Computed values

r2SCAN with HSE06 band edges predicts that a manganese-for-germanium substitution in argutite (GeO2) (under the most favorable growth conditions for the defect) has a defect formation energy ΔH_D,q (q = -1, E_F = E_V) of 3.20 eV. r2SCAN with HSE06 band edges predicts that a chlorine-for-sulfur substitution in Rh1 S1 Sn1 [P21/c, #14] (under the most favorable growth conditions for the defect) (remark: further charges may be stable) has a defect formation energy ΔH_D,q (q = +1, E_F = E_V) of 0.97 eV and a defect formation energy ΔH_D,q (q = 0, E_F = E_V) of 1.19 eV. r2SCAN with HSE06 band edges predicts that a lithium-for-calcium substitution in walstromite (BaCa2Si3O9) (Wyckoff 2i, x = 0.27, y = 0.22, z = 0.49, growth conditions giving the defect its lowest formation energy) (remark: further charges may be stable) has a defect formation energy ΔH_D,q (q = 0, E_F = E_V) of 1.66 eV and a defect formation energy ΔH_D,q (q = -1, E_F = E_V) of 3.36 eV. r2SCAN with HSE06 band edges predicts that a chlorine-for-oxygen substitution in Bi2Pt2O7 pyrochlore (Wyckoff site 48f, x = 0.42, y = 0.12, z = 0.12, chemical potentials fixed by the decomposition phases) (remark: further charges may be stable) has a defect formation energy ΔH_D,q (q = +1, E_F = E_V) of 1.91 eV and a defect formation energy ΔH_D,q (q = 0, E_F = E_V) of 3.40 eV. r2SCAN with HSE06 band edges predicts that O vacancy in BiNbO4 [P-1] (site 2i at 0.46 0.17 0.86, in the growth that favours it most) has a defect formation energy ΔH_D,q (q = +2, E_F = E_V) of -3.56 eV, a defect formation energy ΔH_D,q (q = +1, E_F = E_V) of -0.43 eV and a defect formation energy ΔH_D,q (q = 0, E_F = E_V) of 2.11 eV. r2SCAN with HSE06 band edges gives a lithium-for-magnesium substitution in Mg1 N2 Zn2 [P-3m1, #164] (in equilibrium with the host's decomposition products) a defect formation energy ΔH_D,q (q = 0, E_F = E_V) of 1.19 eV and a defect formation energy ΔH_D,q (q = -1, E_F = E_V) of 1.21 eV.